[PET-OMat-S (machine-learned potential)] monoclinic Cu2CdGeSe3Te (space group Cm): min. optical phonon freq. at Γ (imag. as negative) = 41.85 cm^-1
[HSE06] baddeleyite (zirconium dioxide), magnesium-fluorine pair (Mg_Zr–F_O) (remark: shallow levels aren't counted): lowest stable charge state = -1 e
[r2SCAN] monoclinic Sr2AgSn3 (space group Cm), 119Sn Mössbauer parameters: mean isomer shift δ with respect to CaSnO3 or SnO2 = 2.16 mm/s
[r2SCAN+rVV10] P4/mmm NbRu(111) on Cmc21 Cs2S3(110) (remark: this method failed a lab check: work of separation): work per unit area to separate the interface into two free surfaces = 1.82 J/m²
[HSE06] Li2SnSe3 (space group Cc): theoretical smallest direct band-gap energy Eg,dir = 2.21 eV, theoretical SOC-corrected band gap = 2.12 eV, theoretical minimum direct band gap with spin-orbit coupling = 2.12 eV
[HSE06] zinc-blende SiGe (space group F-43m), B on Ge's site next to Sb on Si's site, an ordered alloy: net spin moment at charge 0 = 0 Bohr magnetons
[PBEsol on HSE06 bands + SOC] tetragonal cadmium silicon phosphide (space group I-42d), conduction-band electrons: conductivity effective mass m*a (300 K) = 0.30 m₀, inertial (conductivity) effective mass parallel to c at room temperature = 0.60 m₀
[r2SCAN] monoclinic EuPS3 (space group P21/c): ω_max = 613 cm^-1, highest LO phonon frequency at Γ = 613 cm^-1, first moment of the normalized phonon density of states = 240 cm^-1, ΘD from the first moment of the phonon DOS = 460 K, largest phonon band gap = 104 cm^-1, zero-point energy = 44.6 meV/atom